Simulation summary

| Compound | Space group | Theory | Result |
|---|---|---|---|
| PtPdCu2 | Fm-3m | MACE-MPA-0 (machine-learned potential) | unit cell volume 220.6 Å³; number of formula units Z 4 |
| NdAlGe | I41md | AM05 | unit cell volume 259.3 Å³; number of atoms in the cell 12 |
| 3R-MoSSe | R3m | optB88-vdW | unit cell volume (hexagonal axes, 9 atoms) 179.4 Å³ |
| TiNb$_2$ | Cmmm | r2SCAN+SOC | unit cell volume (Z = 4) 211.9 Å³ |
| Ba$_3$Hg$_3$Bi$_4$ | I$\bar{4}$3d | DFT (PBE) | unit cell volume (40 atoms) 1399 Å³ |
| NbWMo2Si8 | Pmmm | hybrid DFT (HSE06) | unit cell volume (Z = 1) 162.8 Å³ |
| AlSH | P-6m2 | WC | unit cell volume (3 atoms) 33.01 Å³; volume per atom 11.00 Å³ |
| MgScS$_2$I | I$\bar{4}$m2 | DFT (PBEsol) | unit cell volume 262.4 Å³; number of formula units Z 2 |
| C$_6$Cl$_6$ | P2$_1$/c | PET-OMat-S+D3(BJ) (machine-learned potential) | unit cell volume 451.5 Å³; number of atoms in the cell 24 |
| C2HgN2Se2 | C2/m | r2SCAN+D3(BJ) | unit cell volume 299.1 Å³; number of atoms in the cell 14 |
| MnNbBr$_4$ | P6$_3$mc | r2SCAN+U+rVV10 | unit cell volume (12 atoms) 342.8 Å³ |
| Pt$_2$Pd$_3$Ge$_2$Si$_3$ | P3m1 | DFT (PBEsol) | unit cell volume 166.0 Å³; number of formula units Z 1 |